HSE06 + spin-orbit coupling run on In0.375Ga0.625As0.3125P0.6875/In0.125Al0.875P on GaAs(001) finished: conduction band offset (In₀.₁₂₅Al₀.₈₇₅P relative to In₀.₃₇₅Ga₀.₆₂₅As₀.₃₁₂₅P₀.₆₈₇₅) = -0.227 eV, valence band offset (In₀.₃₇₅Ga₀.₆₂₅As₀.₃₁₂₅P₀.₆₈₇₅ relative to In₀.₁₂₅Al₀.₈₇₅P) = 0.565 eV, calculated band gap of In₀.₃₇₅Ga₀.₆₂₅As₀.₃₁₂₅P₀.₆₈₇₅ = 1.61 eV, calculated band gap of In₀.₁₂₅Al₀.₈₇₅P = 1.95 eV
HSE run on Na₂(SH)(SeH) (space group Pmc2₁) finished: calculated Eg = 3.8 eV
rVV10 run on Kr (space group Fm3̄m) finished: bulk modulus B0 = 6 GPa; vs experimental value: Kr (solid, Fm-3m): bulk modulus 3.44 GPa
r2SCAN+U run on Rb₃Co₂PaO₆ (space group C2/m) finished: electron effective mass at 6° from the a axis = 5.6 mₑ, electron effective mass along b = 7.3 mₑ, electron mass 6° off the ab-plane normal = 25 mₑ